Formula  Space group  Theory  Result
monoclinic MnCl₆F₂  C2/m, monoclinic  r2SCAN+rVV10  V_zz(Mn) -1.78 ×10²¹ V/m²; Mn quadrupolar asymmetry parameter η_Q 0.08; absolute value of eQV_zz/h at the manganese nucleus 14.2 MHz; highest nuclear quadrupole resonance frequency of manganese 4.26 MHz; V_zz(F) 10.9 ×10²¹ V/m²; F quadrupolar asymmetry parameter η_Q 0.64
monoclinic Pu₄Sb₂AsN₂  C2/m, monoclinic  r2SCAN  V_zz(Sb) -7.21 ×10²¹ V/m²; Sb quadrupolar asymmetry parameter η_Q 0.37; absolute value of eQV_zz/h at the antimony nucleus 94.6 MHz; highest nuclear quadrupole resonance frequency of antimony 27.7 MHz; V_zz(As) 15.2 ×10²¹ V/m²; As quadrupolar asymmetry parameter η_Q 0.03